Simulation summary

NiGeSe (P21/c) by r2SCAN meta-GGA → Ni–Ge nearest-neighbor distance 2.36 angstrom, Ni–Se nearest-neighbor distance 2.37 angstrom